{"compound": "Mg2Sn2GeO8", "space_group": "C2/m", "method": "DFT (PBEsol)", "unit cell volume [Å³]": 325.1, "number of atoms in the cell": 26}
{"compound": "Al3GaP2Sb2", "space_group": "Pm", "method": "DFT-LDA", "unit cell volume [Å³]": 190.0, "number of formula units Z": 1, "volume per atom [Å³]": 23.75}
{"compound": "Sc3CuZn2N", "space_group": "P4/nmm", "method": "DFT (r2SCAN)", "volume of the unit cell (14 atoms) [Å³]": 215.7}
{"compound": "ZrNiGe2", "space_group": "Pmn21", "method": "DFT (PBEsol)", "volume of the unit cell (Z = 2) [Å³]": 126.2}
{"compound": "Mg2ScSbN4", "space_group": "C2/c", "method": "r²SCAN+rVV10", "unit cell volume [Å³]": 690.6, "number of formula units Z": 8}
{"compound": "MgSnTe", "space_group": "F-43m", "method": "DFT-LDA", "volume of the unit cell [Å³]": 364.0, "number of atoms in the cell": 12}
{"compound": "CsLiP2O6", "space_group": "Fdd2", "method": "DFT (r2SCAN)", "volume of the conventional unit cell [Å³]": 4886, "number of formula units Z": 32, "volume per atom [Å³]": 15.27}
{"compound": "PbZrO3", "space_group": "P21/m", "method": "PET-MAD-S 1.6+D3(BJ) (machine-learned potential)", "cell volume (Z = 2) [Å³]": 137.2, "volume per atom [Å³]": 13.72}